DFT results

We ran PET-OMat-S (machine-learned potential) on ZnLi [Pm-3m] and found that its cell volume is 29.39 Å³, its number of formula units Z is 1 and its volume per atom is 14.69 Å³.
We ran MACE-MPA-0 (machine-learned potential) on TiZrN2H2 [P4mm] and found that its cell volume is 62.95 Å³ and its number of formula units Z is 1.
We ran r²SCAN on ScSbLa2O6 [R3] and found that its cell volume (hexagonal axes, Z = 6) is 864.6 Å³ and its volume per atom is 14.41 Å³.
We ran OFR2 on SnVZr [P4/nmm] and found that its cell volume (Z = 2) is 115.2 Å³.
When KLiAgVO4 [I-4] is calculated with r²SCAN, the cell volume (16 atoms) is 219.4 Å³.
When Co3Cr [Pmmn] is calculated with PBEsol (remark: doubtful), the cell volume (Z = 2) is 81.49 Å³.
We ran PBEsol on Ga2S3 [R-3] and found that its cell volume (hexagonal axes) is 555.3 Å³ and its number of atoms in the cell is 30.
We ran AM05 on orthorhombic OsB2 [Pmmn] and found that its cell volume is 54.23 Å³ and its number of atoms in the cell is 6.
When Ru2PAs [Pmn2_1] is calculated with PBEsol, the cell volume is 112.4 Å³ and the number of formula units Z is 2.
When V2NaF6 [P4_2/mnm] is calculated with r²SCAN, the cell volume (18 atoms) is 220.5 Å³.
We ran r²SCAN on In5IrYb [P4/mmm] and found that its cell volume is 160.0 Å³ and its number of formula units Z is 1.
When LBO (LiB3O5) is calculated with r²SCAN, the cell volume (Z = 4) is 320.0 Å³.
When Be10Mn4YbAs10 [C2/m] is calculated with r²SCAN, the cell volume (50 atoms) is 797.0 Å³.
We ran PBEsol on Cd2I3Cl3 [C2] (remark: doubtful) and found that its cell volume (16 atoms) is 674.3 Å³.
We ran r²SCAN on V3Ir2Pt [Imma] and found that its cell volume (24 atoms) is 332.2 Å³.
We ran r²SCAN on ZnCuRbS2 [Cmme] and found that its cell volume (Z = 4) is 464.4 Å³.
When TaSi [Pnma] is calculated with vdW-DF2, the cell volume is 129.9 Å³ and the number of atoms in the cell is 8.
We ran r²SCAN on ilmenite CdTiO3 [R-3] and found that its cell volume (hexagonal axes, 30 atoms) is 354.6 Å³.
When Ni3BaP7 [R3m] is calculated with r²SCAN, the cell volume (hexagonal axes) is 629.3 Å³ and the number of atoms in the cell is 33.
We ran PW91 on Mg2SSe [P3m1] and found that its cell volume is 99.53 Å³, its number of formula units Z is 1 and its volume per atom is 24.88 Å³.
We ran r²SCAN on Sc3LuO6 [R-3] and found that its cell volume (hexagonal axes, 60 atoms) is 750.0 Å³ and its volume per atom is 12.50 Å³.
When NiHf2Ge [P2_1/m] is calculated with r²SCAN, the cell volume is 138.4 Å³ and the number of formula units Z is 2.
When RuFeSr2O6 [Fm-3m] is calculated with r²SCAN+U, the cell volume (Z = 4) is 484.0 Å³ and the volume per atom is 12.10 Å³.
We ran MACE-MPA-0 (machine-learned potential) on In4CuAg [I422] and found that its cell volume is 261.3 Å³, its number of atoms in the cell is 12 and its volume per atom is 21.78 Å³.